Simulation summary

Within r2SCAN, the praseodymium nickel germanide PrNiGe₃ [Cmmm] is found to have a superconducting gap with the 4f electrons treated as nonmagnetic of 0.063 meV, a superconducting penetration depth λL (4f moments omitted) of 60 nm, a superconducting ξ with 4f magnetism excluded of 1500 nm, an electronic specific heat coefficient γ including electron-phonon enhancement of 4.3 mJ/(K² mol of formula units), a DOS at EF summed over both spin channels of 0.26 per eV per atom and a Drude plasma energy of 3.9 eV.